First-principles data

[PBE0] tetragonal zirconium silicate (ZrSiO4) in I4_1/amd, pair made of an interstitial H atom and a vacancy on the Si sublattice (remark: the host may rearrange around v_Si–H_i(+1); v_Si(0) can rearrange into a lower defect; the host may rearrange around v_Si(0); v_Si can rearrange into a lower defect): binding energy (> 0 is attractive) for V_Si^{×} + H_i^{•} ⇌ (V_Si–H_i)^{•} = 2.19 eV
[HSE06 hybrid DFT] fluorite calcium fluoride, pair made of a La substitutional on Ca and a La substitutional on Ca: binding energy (> 0 is attractive) for La_Ca^{•} + La_Ca^{•} ⇌ (La_Ca–La_Ca)^{••} = -0.56 eV, binding energy (> 0 is attractive) for La_Ca^{×} + La_Ca^{•} ⇌ (La_Ca–La_Ca)^{•} = 0.40 eV, binding energy (> 0 is attractive) for La_Ca^{×} + La_Ca^{×} ⇌ (La_Ca–La_Ca)^{×} = 1.02 eV
[PBE0] h-boron nitride in P6_3/mmc, pair made of a vacancy on the B sublattice and a Mg substitutional on B (remark: Mg_B–v_B(-1) has rearranged away from the named sites; Mg_B–v_B can rearrange into a lower defect; v_B can rearrange into a lower defect): binding energy (> 0 is attractive) for Mg_B^{×} + V_B′ ⇌ (Mg_B–V_B)′ = 2.95 eV
[HSE06 hybrid DFT] aluminum nitride (AlN), pair made of an O substitutional on N and a Ga substitutional on Al: binding energy (> 0 is attractive) for Fermi energy at the valence band edge = 0.00 eV, binding energy (> 0 is attractive) for Fermi energy at mid-gap = 0.00 eV, binding energy (> 0 is attractive) for Fermi energy at the conduction band edge = 1.16 eV, binding energy (> 0 is attractive) for neutral pair from neutral constituents = 0.60 eV
[HSE06 hybrid DFT] bixbyite In2O3 in Ia-3, Hf on In's site next to Mo on In's site (remark: Hf_In–Mo_In(+4) may not be converged): binding energy (> 0 is attractive) for Hf_In^{•} + Mo_In^{•••} ⇌ (Hf_In–Mo_In)^{••••} = -0.93 eV
[HSE06 hybrid DFT] gallium nitride (GaN), pair made of a Si substitutional on Ga and a B substitutional on Ga: binding energy (> 0 is attractive) for B_Ga^{×} + Si_Ga^{•} ⇌ (B_Ga–Si_Ga)^{•} = -0.07 eV
[PBE0] monoclinic HfO2 in P21/c, Mg on Hf's site next to a vacancy of O: binding energy (> 0 is attractive) for Mg_Hf′′ + V_O^{••} ⇌ (Mg_Hf–V_O)^{×} = 1.79 eV, binding energy (> 0 is attractive) for Mg_Hf′′ + V_O^{•} ⇌ (Mg_Hf–V_O)′ = 0.97 eV, binding energy (> 0 is attractive) for Mg_Hf′′ + V_O^{×} ⇌ (Mg_Hf–V_O)′′ = 0.01 eV
[HSE06 hybrid DFT] β-gallium oxide in C2/m, pair made of a Zn substitutional on Ga and a Ge substitutional on Ga: binding energy (> 0 is attractive) for Ge_Ga^{•} + Zn_Ga^{•} ⇌ (Ge_Ga–Zn_Ga)^{••} = -0.14 eV, binding energy (> 0 is attractive) for Ge_Ga^{•} + Zn_Ga^{×} ⇌ (Ge_Ga–Zn_Ga)^{•} = 0.24 eV, binding energy (> 0 is attractive) for Ge_Ga^{•} + Zn_Ga′ ⇌ (Ge_Ga–Zn_Ga)^{×} = 0.51 eV
[r2SCAN meta-GGA] InGaZnO4 in P2/m, vacancy of O next to a vacancy of Zn, an ordered alloy: binding energy (> 0 is attractive) for V_O^{••} + V_Zn′′ ⇌ (V_O–V_Zn)^{×} = 2.06 eV
[HSE06 hybrid DFT] 2H-MoS2 in P63/mmc, W on Mo's site next to a vacancy of S: binding energy (> 0 is attractive) for Fermi energy at the valence band edge = -0.03 eV, binding energy (> 0 is attractive) for Fermi energy at mid-gap = -0.03 eV, binding energy (> 0 is attractive) for Fermi energy at the conduction band edge = -0.09 eV, binding energy (> 0 is attractive) for neutral pair from neutral constituents = -0.03 eV
[HSE06 hybrid DFT] alpha-tin monoxide in P4/nmm, pair made of a vacancy on the O sublattice and a F substitutional on O: binding energy (> 0 is attractive) for Fermi energy at the valence band edge = -0.17 eV, binding energy (> 0 is attractive) for Fermi energy at mid-gap = -0.01 eV, binding energy (> 0 is attractive) for Fermi energy at the conduction band edge = -0.01 eV, binding energy (> 0 is attractive) for neutral pair from neutral constituents = -0.01 eV
[HSE06 hybrid DFT] indium phosphide (InP), pair made of a vacancy on the P sublattice and a N substitutional on P: binding energy (> 0 is attractive) for Fermi energy at the valence band edge = 0.13 eV, binding energy (> 0 is attractive) for Fermi energy at mid-gap = 0.09 eV, binding energy (> 0 is attractive) for Fermi energy at the conduction band edge = 0.20 eV, binding energy (> 0 is attractive) for neutral pair from neutral constituents = 0.23 eV
[HSE06 hybrid DFT] rhombohedral LaAlO3 in R-3c, Hf on Al's site next to Hf on Al's site: binding energy (> 0 is attractive) for Hf_Al^{•} + Hf_Al^{•} ⇌ (Hf_Al–Hf_Al)^{••} = -0.24 eV
[HSE06 hybrid DFT] monoclinic zirconia, pair made of a Ta substitutional on Zr and a Ge substitutional on Zr (remark: some electrons of Ge_Zr–Ta_Zr(-2) may be the host's own): binding energy (> 0 is attractive) for Fermi energy at the conduction band edge = 0.12 eV
[HSE06 hybrid DFT] MgO in Fm-3m, Li on Mg's site next to Li on Mg's site: binding energy (> 0 is attractive) for Fermi energy at the valence band edge = 0.33 eV, binding energy (> 0 is attractive) for Fermi energy at mid-gap = -0.48 eV, binding energy (> 0 is attractive) for Fermi energy at the conduction band edge = -0.48 eV, binding energy (> 0 is attractive) for neutral pair from neutral constituents = 0.39 eV
[HSE06 hybrid DFT] alpha-alumina, pair made of a Ga substitutional on Al and a C substitutional on Al (remark: C_Al–Ga_Al(-4) has rearranged away from the named sites; the host may rearrange around C_Al–Ga_Al(-4); C_Al–Ga_Al(-4) may not be converged; the host may rearrange around C_Al(-3)): binding energy (> 0 is attractive) for C_Al′′′ + Ga_Al′ ⇌ (C_Al–Ga_Al)′′′′ = 2.31 eV
[PBE0] quartz-type germanium dioxide, pair made of a F substitutional on O and a F substitutional on O: binding energy (> 0 is attractive) for F_O^{•} + F_O^{•} ⇌ (F_O–F_O)^{••} = -0.36 eV, binding energy (> 0 is attractive) for F_O′ + F_O^{•} ⇌ (F_O–F_O)^{×} = 1.86 eV, binding energy (> 0 is attractive) for F_O′ + F_O′ ⇌ (F_O–F_O)′′ = -0.38 eV
[r2SCAN meta-GGA] silicon (Si), pair made of a monovacancy and Sn at a substitutional site: binding energy (> 0 is attractive) for Sn_Si^{×} + V_Si^{•} ⇌ (Sn_Si–V_Si)^{•} = 1.36 eV, binding energy (> 0 is attractive) for Sn_Si^{×} + V_Si^{×} ⇌ (Sn_Si–V_Si)^{×} = 1.31 eV, binding energy (> 0 is attractive) for Sn_Si^{×} + V_Si′ ⇌ (Sn_Si–V_Si)′ = 1.29 eV
[HSE06 hybrid DFT] zinc-blende Si0.5Ge0.5, pair made of a vacancy on the Ge sublattice and a Sb substitutional on Si, an ordered alloy (remark: Sb_Si–v_Ge(0) can rearrange into a lower defect; Sb_Si–v_Ge can rearrange into a lower defect; v_Ge(-1) can rearrange into a lower defect): binding energy (> 0 is attractive) for Sb_Si^{•} + V_Ge′ ⇌ (Sb_Si–V_Ge)^{×} = 1.39 eV
[PBE0] orthorhombic disilicon dinitride oxide (Si2N2O) in Cmc2_1, pair made of a vacancy on the N sublattice and a F substitutional on O (remark: F_O–v_N can rearrange into a lower defect; v_N(0) can rearrange into a lower defect; v_N can rearrange into a lower defect): binding energy (> 0 is attractive) for F_O′ + V_N^{×} ⇌ (F_O–V_N)′ = 1.35 eV
[HSE06 hybrid DFT] cassiterite (tin dioxide), pair made of an In substitutional on Sn and an Al substitutional on Sn (remark: Al_Sn–In_Sn(+2) can rearrange into a lower defect; the host may rearrange around Al_Sn–In_Sn(+2)): binding energy (> 0 is attractive) for Al_Sn^{•} + In_Sn^{•} ⇌ (Al_Sn–In_Sn)^{••} = 0.85 eV
[HSE06 hybrid DFT] 4H-SiC in P63mc, Cl on C's site next to a vacancy of C (remark: Cl_C–v_C(+1) has rearranged away from the named sites): binding energy (> 0 is attractive) for Cl_C^{•} + V_C^{×} ⇌ (Cl_C–V_C)^{•} = 3.11 eV
[r2SCAN meta-GGA] HfZrO4 in Pc, vacancy of O next to interstitial H, an ordered alloy: binding energy (> 0 is attractive) for V_O^{••} + H_i^{•} ⇌ (V_O–H_i)^{•••} = -0.11 eV, binding energy (> 0 is attractive) for V_O^{×} + H_i′ ⇌ (V_O–H_i)′ = 0.82 eV, binding energy (> 0 is attractive) for V_O′ + H_i′ ⇌ (V_O–H_i)′′ = 0.79 eV, binding energy (> 0 is attractive) for V_O′′ + H_i′ ⇌ (V_O–H_i)′′′ = 0.65 eV
[r2SCAN meta-GGA] 2H-WSe2 in P63/mmc, vacancy of Se next to a vacancy of W (remark: a lower state of v_Se–v_W(-1) may be missing): binding energy (> 0 is attractive) for V_Se^{×} + V_W′ ⇌ (V_Se–V_W)′ = 1.89 eV
[PBE0] alpha-quartz silica, pair made of an interstitial Li atom and a Hf substitutional on Si: binding energy (> 0 is attractive) for Hf_Si^{×} + Li_i^{•} ⇌ (Hf_Si–Li_i)^{•} = 0.10 eV
[HSE06 hybrid DFT] gallium arsenide (GaAs), pair made of a N substitutional on As and a Cu substitutional on Ga: binding energy (> 0 is attractive) for Fermi energy at the valence band edge = 0.17 eV, binding energy (> 0 is attractive) for Fermi energy at mid-gap = 0.27 eV, binding energy (> 0 is attractive) for Fermi energy at the conduction band edge = 0.27 eV, binding energy (> 0 is attractive) for neutral pair from neutral constituents = 0.17 eV
[r2SCAN meta-GGA] cubic boron arsenide, pair made of a C substitutional on As and an As antisite on the B site (remark: As_B–C_As(+1) can rearrange into a lower defect; As_B–C_As can rearrange into a lower defect): binding energy (> 0 is attractive) for As_B^{••} + C_As′ ⇌ (As_B–C_As)^{•} = 1.87 eV
[HSE06 hybrid DFT] hexagonal lanthanum oxide, pair made of a vacancy on the La sublattice and a Hf substitutional on La: binding energy (> 0 is attractive) for Hf_La^{•} + V_La′′′ ⇌ (Hf_La–V_La)′′ = 0.63 eV
[PBE0] C-type yttrium oxide, pair made of a Si substitutional on Y and a Hf substitutional on Y: binding energy (> 0 is attractive) for Hf_Y^{•} + Si_Y^{••} ⇌ (Hf_Y–Si_Y)^{•••} = -0.26 eV, binding energy (> 0 is attractive) for Hf_Y^{•} + Si_Y^{•} ⇌ (Hf_Y–Si_Y)^{••} = -0.08 eV, binding energy (> 0 is attractive) for Hf_Y^{•} + Si_Y′ ⇌ (Hf_Y–Si_Y)^{×} = 0.57 eV, binding energy (> 0 is attractive) for Hf_Y^{×} + Si_Y′ ⇌ (Hf_Y–Si_Y)′ = 0.69 eV, binding energy (> 0 is attractive) for Hf_Y′ + Si_Y′ ⇌ (Hf_Y–Si_Y)′′ = 0.66 eV
[PBE0] bromellite (beryllium oxide), pair made of a vacancy on the Be sublattice and a vacancy on the Be sublattice (remark: v_Be–v_Be(+2) can rearrange into a lower defect; v_Be–v_Be can rearrange into a lower defect): binding energy (> 0 is attractive) for V_Be^{•} + V_Be^{•} ⇌ (V_Be–V_Be)^{••} = -0.23 eV
[HSE06 hybrid DFT] bixbyite scandium oxide, pair made of a Zr substitutional on Sc and a Mg substitutional on Sc: binding energy (> 0 is attractive) for Mg_Sc^{×} + Zr_Sc^{•} ⇌ (Mg_Sc–Zr_Sc)^{•} = 0.10 eV, binding energy (> 0 is attractive) for Mg_Sc′ + Zr_Sc^{•} ⇌ (Mg_Sc–Zr_Sc)^{×} = 0.33 eV, binding energy (> 0 is attractive) for Mg_Sc′ + Zr_Sc′ ⇌ (Mg_Sc–Zr_Sc)′′ = -0.09 eV
[HSE06 hybrid DFT] β-silicon nitride, pair made of an interstitial O atom and a C substitutional on N (remark: the host may rearrange around O_i(-2)): binding energy (> 0 is attractive) for Fermi energy at mid-gap = 1.71 eV